Crystal  Symmetry  System  Theory  Remark  Result
Fe-Co compound FeCo₄  C2/m  -  DFT-r2SCAN  -  spectral width of the hyperbolic regime 0.00 eV; interband ε_2 averaged over 800–2500 nm 19
Ba₂O₈Si₃  P2₁/c  interstitial barium (Baᵢ)  r²SCAN with HSE06 band edges  further charges may be stable  charge-state transition level (1+/2+) referenced to the VBM 5.03 eV; charge-state transition level (1+/2+) under the CBM 1.27 eV
Ta6FeAs2  P-62m  -  DFT-r2SCAN  -  maximum sphere-projected spin moment 0.54 μ_B
CaNO₂Ta  P2₁/c  -  DFT-r2SCAN  -  atomization energy per atom with SOC 6.63 eV atom⁻¹
titanium gallium antimonide (Ti₁₀Ga₃Sb₃)  Fmm2  (115)-oriented surface  DFT-r2SCAN  -  surface energy γ 1.70 J/m²
BaIrZn2Ge  P4/mmm  -  DFT-r2SCAN  -  abs(C_Q) for Zn 46.6 MHz; max. NQR freq. (Zn) 13.8 MHz; V_zz at the Ge nucleus -23.9 ×10²¹ V/m²; Ge-site field-gradient asymmetry parameter 0.00; abs(C_Q) for Ge 113 MHz; max. NQR freq. (Ge) 18.9 MHz
titanium phosphide (TiP)  Fm3̄m  -  PBEsol+DMFT  -  computed E_gap 0.00 eV
manganese ruthenium aluminum boride (MnRu₄AlB₂)  R3̄m  -  DFT-r2SCAN  -  net magnetization 0.00 Bohr magnetons per atom